compound  space group  case  method  result
Rb<sub>3</sub>KCu<sub>2</sub>P<sub>2</sub>  No. 6  -  r2SCAN+rVV10  electron effective mass 0.44 m_e
PbP  P-3m1  -  r2SCAN+D3(BJ)  density of states within about 0.2 eV of the Fermi level 0.560 states/eV per atom; mean Fermi velocity 7.750 10⁵ m/s
Pb4CdSTe4  R-3m  -  GGA-PBEsol  hole mass (harmonic mean over directions) 0.196 m_e; shear modulus (Hill average) 21.00 GPa; Young's modulus (Hill average) 55.20 GPa; elastic constant C11 76.72 GPa; elastic constant C12 34.28 GPa
KNpGeBr<sub>6</sub>  No. 163  -  r2SCAN+U  nearest neighbours (Ge–Br) 2.82 Å; nearest neighbours (Np–Br) 2.91 Å; nearest neighbours (K–Br) 3.31 Å
Ni<sub>2</sub>CuAl<sub>3</sub>  No. 123  -  rev-vdW-DF2  density of states within about 0.2 eV of the Fermi level 0.314 states/eV per atom
AgHgSeCl  No. 55  -  r2SCAN+rVV10  electrons per atom (filled shells, Ag 4d) 9.9; band centre from the valence band top (filled shells, Ag 4d) -2.97 eV; electrons per atom (filled shells, Hg 5d) 9.9; band centre from the valence band top (filled shells, Hg 5d) -6.61 eV; electrons per atom (filled shells, Se 4p) 4.8; band centre from the valence band top (filled shells, Se 4p) -3.00 eV
Y2Pd3Al  P63/mmc  -  r²SCAN  unscreened plasma energy of free electrons 3.66 eV; least unscreened plasma energy over polarisations 2.97 eV; lowest plasmon 6.70 eV; plasmonic quality −ε1/ε2 at 633 nm 0.22; sunlight absorbed by an opaque piece 39 %; daylight through a 10 nm film 25 %
Zn<sub>15</sub>Ga  No. 187  -  r²SCAN  density 7.39 g/cm³
Cs<sub>2</sub>TlCl<sub>3</sub>  No. 167  -  r2SCAN shifted to the HSE06 gap with spin–orbit coupling  refractive index at long wavelengths 1.75; electronic permittivity 3.08; refractive index at 589 nm 1.80; birefringence at long wavelengths 0.043; birefringence at 589 nm 0.050; Abbe number 23
Ba<sub>2</sub>CaO<sub>2</sub>F<sub>2</sub>(001)  No. 139  top layer F, then Ba  r²SCAN  surface energy 0.46 J/m2
Ba<sub>2</sub>In<sub>2</sub>O<sub>5</sub>(100) [Ima2] with a ZnGa<sub>2</sub>O<sub>4</sub>(100) [Fd-3m] overlayer  -  -  r2SCAN+rVV10  shortest distance across 1.97 Å
C<sub>16</sub>H<sub>12</sub>CoO<sub>6</sub>  No. 14  -  r2SCAN+rVV10 shifted to the HSE06 gap  refractive index at 589 nm (at 13° from c) 1.67; refractive index at 589 nm (along b) 1.76; refractive index at 589 nm (at 19° from a) 2.04